VZr2CN2 (space group Immm, #71) / DFT (PBEsol) / cell volume V: 133.2 Å³ / number of formula units Z: 2 / volume per atom: 11.10 Å³
Ti4CO (space group P2/m, #10) / MS0 / cell volume V: 75.81 Å³ / number of formula units Z: 1
LaZnAsO (space group R-3m) / SevenNet-0 (machine-learned potential) / cell volume V (hexagonal axes): 476.4 Å³ / number of formula units Z: 6
Nb4Cu3 (space group P6/mmm, #191) / r²SCAN+D3(BJ)-ATM / cell volume V: 105.4 Å³ / number of atoms in the cell: 7 / volume per atom: 15.06 Å³